Simulation summary

Formula & Space group & Case & Functional & Remark & Result & experiment \\
\hline
amorphous aluminum calcium oxynitride (Ca/(Al+Ca) = 0.2, N/(N+O) = 0.05) & - & - & r2SCAN+rVV10 & a learned potential made the glass & mass density (ρ) 3.02 g/cm3 & - \\
Cd4STe3 & P3m1 & - & r2SCAN & - & calculated density 5.494 g/cm3; average nearest-neighbor distance ⟨dNN⟩ 2.725 Å; cell parameter a 4.519 Å; lattice parameter c 14.78 Å; mean distance between the cadmium site and the 4 closest atoms 2.772 Å & - \\
ZnMnAsO6 & #163 & - & r2SCAN+U & - & calculated density 5.44 g/cm3 & - \\
ordered Hf0.5Zr0.5O2 & #115 & - & r2SCAN & - & calculated density 8.31 g/cm3; signed distance to the hull of all other phases (positive above) 40 meV per atom & - \\
hexagonal Sb2Te & #164 & - & r2SCAN+D4 & - & calculated density 6.41 g/cm3; signed distance to the hull of all other phases (positive above) 7 meV per atom; density of states at the Fermi level 0.05 per eV per atom & - \\
BaZn3O4 & #4 & - & r2SCAN & - & calculated density 5.89 g/cm3; signed distance to the hull of all other phases (positive above) 25 meV per atom; cohesive energy (E_coh) 4.15 eV/atom & - \\
Y2ScInN4 & #119 & - & r2SCAN & - & calculated density 6.081 g/cm3; average nearest-neighbor distance ⟨dNN⟩ 2.326 Å; cell parameter a 4.775 Å; lattice parameter c 9.428 Å; mean distance between the indium site and the 2 closest atoms 2.358 Å & - \\
a-S0.58Ge0.31Sb0.11 & - & - & r2SCAN+rVV10 & a learned potential made the glass & mass density (ρ) 3.477 g/cm3; modulus of elasticity in tension 24.087 GPa; average coordination number 2.727; average bond length 2.333 Å; formation energy relative to the pure elements -0.225 eV/atom & - \\
a-Ta0.58Pb0.42O1.87 & - & - & r2SCAN+rVV10 & a learned potential made the glass & mass density (ρ) 8.109 g/cm3; modulus of elasticity in tension 52.932 GPa; mean coordination of the cations 5.700; average bond length 2.206 Å; formation energy relative to the pure elements -2.554 eV/atom & - \\
YMn4Al8 & I4/mmm & - & r2SCAN & - & calculated density 4.33 g/cm3; signed distance to the hull of all other phases (positive above) -9 meV per atom; cohesive energy (E_coh) 3.89 eV/atom; density of states at the Fermi level 0.30 per eV per atom & - \\
Ru3Te5 & #36 & - & r2SCAN+rVV10 & - & calculated density 8.81 g/cm3; signed distance to the hull of all other phases (positive above) 84 meV per atom; cohesive energy (E_coh) 4.38 eV/atom; density of states at the Fermi level 0.29 per eV per atom & - \\
amorphous silicon magnesium oxynitride (Mg/(Si+Mg) = 0.35, N/(N+O) = 0.56) & - & - & r2SCAN+rVV10 & a learned potential made the glass & mass density (ρ) 2.90 g/cm3 & - \\
NaBiTe2 & #141 & - & r2SCAN+rVV10 & - & calculated density 6.37 g/cm3; signed distance to the hull of all other phases (positive above) 49 meV per atom; cohesive energy (E_coh) 2.77 eV/atom & - \\
amorphous zirconium hafnium oxynitride (Hf/(Zr+Hf) = 0.46, N/(N+O) = 0.42) & - & - & r2SCAN+rVV10 & a learned potential made the glass & mass density (ρ) 7.535 g/cm3; modulus of elasticity in tension 149.836 GPa; mean coordination of the cations 5.942; average bond length 2.143 Å; formation energy relative to the pure elements -2.791 eV/atom & - \\
YScAl2Ge2 & #6 & - & r2SCAN & - & calculated density 4.817 g/cm3; average nearest-neighbor distance ⟨dNN⟩ 2.740 Å; average distance d_avg from Sc to the 9 nearest atoms 2.992 Å; average distance d_avg from Y to the 9 nearest atoms 3.029 Å & - \\
La2CuSi3 & #187 & - & r2SCAN & - & calculated density 5.486 g/cm3; average nearest-neighbor distance ⟨dNN⟩ 2.660 Å; cell parameter a 4.134 Å; lattice parameter c 8.705 Å; mean distance between the copper site and the 3 closest atoms 2.387 Å & - \\
MgSi4C4 & #166 & - & r2SCAN & - & calculated density 3.14 g/cm3; signed distance to the hull of all other phases (positive above) 52 meV per atom; cohesive energy (E_coh) 5.86 eV/atom & - \\
TiVPtTe6 & Cm & - & r2SCAN+D3(BJ) & - & calculated density 7.349 g/cm3; average nearest-neighbor distance ⟨dNN⟩ 2.692 Å; cell parameter a 14.35 Å; lattice constant b 3.828 Å; lattice parameter c 8.999 Å; β angle of the conventional unit cell 104.3 ° & - \\
amorphous Ni83P11Zr6 & - & - & r2SCAN & a learned potential made the glass & mass density (ρ) 8.463 g/cm3; formation energy relative to the pure elements -0.191 eV/atom & - \\
a-Hf0.66Y0.29Al0.05O1.83 & - & - & r2SCAN+rVV10 & a learned potential made the glass & mass density (ρ) 7.964 g/cm3; modulus of elasticity in tension 132.904 GPa; mean coordination of the cations 6.284; average bond length 2.152 Å; formation energy relative to the pure elements -3.751 eV/atom & - \\
YIr4B4 & #86 & - & r2SCAN & - & calculated density 13.1 g/cm3 & - \\
NOF & #19 & - & r2SCAN+rVV10 & - & calculated density 2.03 g/cm3; signed distance to the hull of all other phases (positive above) -14 meV per atom; cohesive energy (E_coh) 3.32 eV/atom & NOF (solid): density = 1.719 g/cm³ (solid, below melting point) \\
ZnxCu1−xWO4 (x = 0.125) & #13 & substitutionally disordered alloy & r2SCAN & The cell didn't keep the structure that is given, since it was strained by 7%, so its values are those of a distorted form & calculated density 7.77 g/cm3 & - \\
Cr6TcOs & #200 & - & r2SCAN & - & calculated density 9.92 g/cm3; signed distance to the hull of all other phases (positive above) 257 meV per atom; cohesive energy (E_coh) 4.18 eV/atom; density of states at the Fermi level 1.20 per eV per atom & - \\